First-principles data

Compound, Case, Theory, Remark, Effective correlation energy U_eff at q = -1 [eV], Effective correlation energy U_eff at q = -2 [eV], Effective correlation energy U_eff at q = -3 [eV]
amorphous ZrO2, "Pd at the Zr position (Pd_{Zr}), averaged over sites", DFT-HSE06, this method failed its lab check; a learned potential made the glass, 0.12, 1.70, 0.02